MgPd₂Cu₂ (#12) was studied in r²SCAN, where its B0 equals 134 GPa.

Within r²SCAN, Hf2Fe2In (Cmmm) is found to have an atomic volume of 17.7 Å3/atom.

Within r²SCAN+rVV10 with HSE06 band edges, a film of trigonal CaSb₂O₆(112̄0) on orthorhombic ScAlN₂(100) [wurtzite (11-20)] is found to have a VBO (film relative to the substrate) of -2.09 eV and a CBO (film relative to the substrate) of -1.49 eV.

Within r²SCAN, Zn₂MnPd₂O₈ (#12) is found to have a largest site-resolved magnetic moment of 2.53 Bohr magnetons, a magnetisation μ0M of 0.00 T and an E(lowest non-FM order) − E(FM) of -1 meV per magnetic atom.